r2SCAN run on Ti5GeSi2 (#40), neutral interstitial Si, 32-site supercell finished: maximum host-atom displacement = 0.148 Å
r2SCAN run on Au6AgSn (#187), neutral H interstitial, 24-site supercell finished: maximum host-atom displacement = 0.189 Å